Computed values

Ba4CuZn (P4/mmm, no. 123), using the Ba4AgZn cell parameters by PBEsol → ρ0 × λ (∥ c) 27.50 10⁻¹⁶ Ω m²
NbW3 (P4/mmm) by LDA → mean atomic volume 15.7 Å³ per atom
coulsellite (Na3CaMg3AlF14), p-type transport by HSE06+SOC (remark: The holes are so heavy that they may hop rather than move in bands, which the calculation assumes) → thermopower S with 1e+18 carriers/cm³ at room temperature 797 uV/K, thermopower S with 1e+19 carriers/cm³ at room temperature 599 uV/K, thermopower S with 1e+20 carriers/cm³ at room temperature 400 uV/K, thermopower S with 1e+21 carriers/cm³ at room temperature 202 uV/K
CaBi2Cu2O4Te2 (I4/mmm, no. 139) by r2SCAN+rVV10 → Ca 3d PDOS at EF (states/eV/Ca atom) 0.020, Bi 6s PDOS at EF (states/eV/Bi atom) 0.081, Bi 6p PDOS at EF (states/eV/Bi atom) 0.048, Cu 3d PDOS at EF (states/eV/Cu atom) 0.22, O 2p PDOS at EF (states/eV/O atom) 0.32, Te 5s PDOS at EF (states/eV/Te atom) 0.007